Task: estimate the GGA-PBE result for GaHf4Se8 (space group F-43m).
Answer: unit cell volume (52 atoms) 1325 Å³

Q: What does r2SCAN+U give for KU2O6 (space group P2_12_12_1)?
A: The unit cell volume (Z = 4) is 609.8 Å³ and the volume per atom is 16.94 Å³.

Q: What does r²SCAN give for Ba2SrWO6 (space group R-3)?
A: The unit cell volume (hexagonal axes) is 477.6 Å³ and the number of atoms in the cell is 30.

Task: estimate the HISS+SOC result for Hf2Ta3VC4 (space group C2).
Answer: unit cell volume 262.1 Å³ and number of formula units Z 2

Task: estimate the r²SCAN result for Ge13C3 (space group R3m).
Answer: unit cell volume (hexagonal axes) 894.7 Å³ and number of atoms in the cell 48

Task: estimate the SevenNet-0 (machine-learned potential) result for BaSmFe2O5 (space group P4/mmm).
Answer: unit cell volume 123.9 Å³ and number of formula units Z 1

Q: What does GGA-PBEsol give for B1 baria?
A: The unit cell volume (Z = 4) is 167.4 Å³ and the volume per atom is 20.93 Å³.

Q: What does r²SCAN give for K4BeAs2 (space group R-3m)?
A: The unit cell volume (hexagonal axes, Z = 3) is 720.7 Å³.

Task: estimate the r²SCAN result for Na3InI6 (space group R-3).
Answer: unit cell volume (hexagonal axes) 1143 Å³ and number of formula units Z 3

Q: What does LDA give for ScGe2TaO6 (space group Fm-3m)?
A: The unit cell volume (40 atoms) is 497.1 Å³.

Q: What does BEEF-vdW give for Sc3Cu2Hg (space group P4/mmm)?
A: The unit cell volume is 114.6 Å³ and the number of atoms in the cell is 6.

Q: What does PET-OMat-S (machine-learned potential) give for Ga3PAs2 (space group Cm)?
A: The unit cell volume (Z = 4) is 547.0 Å³.

Q: What does GGA-PBE give for HoRhSn (space group P-62m)?
A: The unit cell volume is 189.2 Å³ and the number of formula units Z is 3.

Q: What does rVV10 give for Ca3In3S3I2Cl (space group Cm)?
A: The unit cell volume is 741.4 Å³ and the number of formula units Z is 2.

Q: What does rVV10 give for C6H8N2O2 (space group P2_1/c)?
A: The unit cell volume is 305.2 Å³ and the number of atoms in the cell is 36.

Task: estimate the PET-OMat-S (machine-learned potential) result for face-centered tetragonal indium metal.
Answer: unit cell volume 54.92 Å³, number of atoms in the cell 2 and volume per atom 27.46 Å³

Task: estimate the r2SCAN+SOC result for Ti5W (space group P4/mmm).
Answer: unit cell volume 101.7 Å³ and number of atoms in the cell 6

Task: estimate the rigid-ion Morse (force field) result for Sn3GeO8 (space group C2/m).
Answer: unit cell volume 270.7 Å³ and number of formula units Z 2

Q: What does GGA-PBEsol give for NbNi2Si2 (space group I4/mmm)?
A: The unit cell volume (10 atoms) is 126.6 Å³.

Q: What does HSE give for Al5Sb3Te3 (space group Cm)?
A: The unit cell volume is 678.5 Å³, the number of atoms in the cell is 22 and the volume per atom is 30.84 Å³.

Task: estimate the GGA-PBEsol result for CdO (space group F-43m).
Answer: unit cell volume 130.1 Å³, number of formula units Z 4 and volume per atom 16.26 Å³

Task: estimate the MACE-MPA-0 (machine-learned potential) result for BaPdTe2O6 (space group C2/c).
Answer: unit cell volume 753.0 Å³ and number of atoms in the cell 40

Task: estimate the PET-MAD-S 1.6 (machine-learned potential) result for Ca2Sc3Se6 (space group C2/m).
Answer: unit cell volume (Z = 2) 541.3 Å³ and volume per atom 24.61 Å³

Q: What does GAM give for InAlTe2 (space group Cm) (remark: doubtful: it relaxed to a cell whose proportions differ from the given one's by over 8%)?
A: The unit cell volume is 627.2 Å³ and the number of formula units Z is 4.

Q: What does GGA-PBEsol give for In5Al3P2Sb6 (space group Pm)?
A: The unit cell volume is 478.2 Å³, the number of atoms in the cell is 16 and the volume per atom is 29.89 Å³.

Task: estimate the r²SCAN result for Sn2GeO6 (space group Pbcn).
Answer: unit cell volume 392.4 Å³, number of atoms in the cell 36 and volume per atom 10.90 Å³

Q: What does LDA give for CuSn (space group P2_1/m)?
A: The unit cell volume is 69.53 Å³, the number of formula units Z is 2 and the volume per atom is 17.38 Å³.

Q: What does r²SCAN give for Ta4NiSi (space group P4/mcc)?
A: The unit cell volume (12 atoms) is 189.1 Å³.

Q: What does GGA-PBEsol give for Pb2TiSiO6 (space group Fm-3m)?
A: The unit cell volume is 441.7 Å³ and the number of atoms in the cell is 40.

Q: What does PET-MAD-S 1.6 (machine-learned potential) give for PbHg2MgTe3S (space group P1)?
A: The unit cell volume (Z = 1) is 269.3 Å³ and the volume per atom is 33.67 Å³.

Task: estimate the r²SCAN result for Sc4Ni2ZnGa (space group R-3m).
Answer: unit cell volume (hexagonal axes) 409.9 Å³ and number of formula units Z 3

Task: estimate the r²SCAN result for Hf6C2N3 (space group P-31m).
Answer: unit cell volume (Z = 1) 142.9 Å³ and volume per atom 12.99 Å³